DFT results

rev-vdW-DF2 gives HfZrSe$_4$I$_4$ [P1, #1] a volume of 31.7 Å³ per atom.